Simulation summary

## Mn2ScSiC (Cmcm, no. 63)
r2SCAN results
remark: metallic, and in good metals electrons carry most of the heat
ratio of bulk to shear moduli (K/G): 1.81
P-wave velocity VP: 7.30 km/s
vt: 4.12 km/s
average speed of sound: 4.58 km/s
ΘD: 584 K
minimum lattice thermal conductivity: 1.6 W/mK

## MnH2Te2 (C2/m, no. 12)
r²SCAN+rVV10 results
dip position in the reflection spectrum: 450 nm
reflectance at the dip: 26 %

## zircon-type ScPO4, scandium interstitial
r²SCAN with HSE06 band edges results
zero-phonon line energy E_ZPL for capture of a hole by the defect with charge +2: 3.68 eV
Franck–Condon relaxation energy on hole trapping by the +2 charge state: 0.95 eV
mean energy of the phonons coupled to hole capture by a centre of charge +2: 80 meV
crossing-point barrier for nonradiative multiphonon hole capture by the center in charge state +2: 1.95 eV
photoluminescence peak energy for radiative recombination of a valence-band hole with the defect in charge state +2: 2.73 eV
emission FWHM at 300 K for hole capture in charge state +2: 0.68 eV

## RhLa3O6 (R-3, no. 148), free holes
HSE06 + spin-orbit coupling results
remark: The holes are so heavy that they may hop rather than move in bands, which the calculation assumes
absolute Seebeck coefficient S(T = 300 K) at doping level N = 1e+18 cm⁻³: 728 μV/K
absolute Seebeck coefficient S(T = 300 K) at doping level N = 1e+19 cm⁻³: 529 μV/K
absolute Seebeck coefficient S(T = 300 K) at doping level N = 1e+20 cm⁻³: 331 μV/K
absolute Seebeck coefficient S(T = 300 K) at doping level N = 1e+21 cm⁻³: 134 μV/K

## IrFeO4 (I4_1md, no. 109)
r²SCANh results
computed smallest valence-to-conduction band separation at the same k-point: 1.01 eV
ρ_calc: 8.27 g/cc
decomposition energy ΔEd (compound minus competing phases): 24 meV atom⁻¹

## Sn2Pt3Pd2 (C2/m, no. 12)
r2SCAN results
electric field gradient Vzz at Pd: 5.02 ×10²¹ V/m²
quadrupole asymmetry parameter for palladium: 0.17
unsigned quadrupole coupling constant (QCC) of Pd: 80.1 MHz
highest pure quadrupole resonance frequency of palladium: 23.9 MHz
electric field gradient Vzz at Sn: -8.00 ×10²¹ V/m²
quadrupole asymmetry parameter for tin: 0.14

## ordered InSe0.5S0.5, neutral selenium-site vacancy in a sheet, supercell size: 32 atoms
r2SCAN results
thickness between the outermost atoms: 5.424 Å
average outward relaxation of the first-neighbor shell around the defect: -0.275 Å
maximum atomic displacement in the host lattice: 0.348 Å

## cubic Ge (111)/monoclinic GeS2 (001) heterojunction
r²SCAN+rVV10 with HSE06 band edges results
valence band discontinuity ΔEv (positive if higher in Ge): 2.34 eV
conduction band discontinuity ΔEc (positive if higher in Ge): -0.447 eV

## Sc2O2S (P63/mmc)
r²SCAN+D4 results
heat of formation: -3.4 eV/atom
expt.: formation enthalpy -1828 kJ/mol (hexagonal, 298 K)

## Ir2MnLa2 (Immm, no. 71)
r2SCAN results
d ln M/d ln V: 0.52
bulk modulus (K): 97.3 GPa

## Ba3AlN3 (P63/m)
LDA results
computed energy gap: 0.4 eV

## PbSi2C2 (R3m, no. 160)
LDA results
remark: doubtful: it includes the strain energy of another functional's geometry
heat of formation: 0.5 eV/atom